Simulation summary

Compound & Space group & Case & Method & Sommerfeld coefficient [mJ/(mol K²)] \\
\hline
tetragonal TiCo4Pt3 & I4/mmm & P = 9 GPa & PBEsol+DMFT & 64.752 \\